We ran DFT-HSE06 on half-Heusler MgCuSb (space group No. 216) and found that its calculated band gap with spin-orbit coupling is 0.00 eV. We ran r²SCAN+rVV10 on C13H21Cl2Ir (space group P-1) and found that its hole mass (at 13° from [01−1]) is 22 m_e, its hole mass (at 17° from [1−1−1]) is 35 m_e and its hole mass (at 23° from the normal to the bc plane) is 48 m_e.